First-principles data

formula & symmetry & method & result \\
\hline
Na$_2$UO$_3$(TeO$_3$) & #146 & DFT-r2SCAN & ΔE$_{hull}$ 106 meV atom⁻¹; atomisation energy per atom 4.90 eV/atom; density 6.00 g/cm³; formation energy with SOC -2.226 eV/atom \\
K5AmO6 & C2/m & DFT-r2SCAN & ΔE$_{hull}$ 0.0 meV atom⁻¹; atomisation energy per atom 3.82 eV/atom; density 4.16 g/cm³; formation energy with SOC -1.939 eV/atom \\
CaMnInBr5 & C2/c & r2SCAN+U+rVV10 & ΔE$_{hull}$ 63 meV atom⁻¹; density 3.77 g/cm³ \\
orthorhombic BeRbRhSe$_{3}$ & Cmcm, #63 & DFT-r2SCAN & ΔE$_{hull}$ 49 meV atom⁻¹; atomisation energy per atom 3.77 eV/atom; density 5.17 g/cm³ \\
TlSe2F9 & P-1 & r2SCAN+rVV10 & ΔE$_{hull}$ 0.0 meV atom⁻¹; atomisation energy per atom 3.19 eV/atom; density 4.86 g/cm³; formation energy with SOC -1.858 eV/atom \\
rhombohedral NaSScSe & R3m, #160 & DFT-r2SCAN & ΔE$_{hull}$ 7 meV atom⁻¹; atomisation energy per atom 4.57 eV/atom; density 3.46 g/cm³ \\
tetragonal AgCuIn$_{2}$Se$_{4}$ & I$\bar{4}$, #82 & r2SCAN+rVV10 & ΔE$_{hull}$ 4 meV atom⁻¹; atomisation energy per atom 3.44 eV/atom; density 5.76 g/cm³ \\
orthorhombic Bi$_{2}$CaSr$_{2}$ & Ibam, #72 & r2SCAN+rVV10 & ΔE$_{hull}$ 57 meV atom⁻¹; atomisation energy per atom 3.28 eV/atom; density 5.33 g/cm³; formation energy with SOC -1.025 eV/atom \\
rhombohedral AlNb$_{4}$Te$_{8}$ & R3m, #160 & r2SCAN+rVV10 & ΔE$_{hull}$ 8 meV atom⁻¹; atomisation energy per atom 4.47 eV/atom; density 6.69 g/cm³; formation energy with SOC -0.551 eV/atom \\
trigonal Ac$_{2}$F$_{2}$STe & P$\bar{3}$m1, #164 & DFT-r2SCAN & ΔE$_{hull}$ 8 meV atom⁻¹; atomisation energy per atom 5.66 eV/atom; density 7.53 g/cm³; formation energy with SOC -3.312 eV/atom \\
CsScNpS5 & Cmcm & r2SCAN+rVV10 & ΔE$_{hull}$ 0.0 meV atom⁻¹; atomisation energy per atom 4.93 eV/atom; density 4.68 g/cm³; formation energy with SOC -1.764 eV/atom \\
trigonal AtGaO$_{6}$Ra & P312, #149 & DFT-r2SCAN & ΔE$_{hull}$ 63 meV atom⁻¹; density 6.80 g/cm³; formation energy with SOC -1.335 eV/atom \\